Simulation summary

| compound | symmetry | system | functional | cleavage energy [J/m2] |
|---|---|---|---|---|
| Mg2Al2S3Te2 | P-3m1 | sheet, 1 layer | r²SCAN+D3(BJ) | 0.27 |
| Hf3Pt2Se10 | C2/m | sheet, 2 layers | SevenNet-0+D3(BJ) (machine-learned potential) | 0.48 |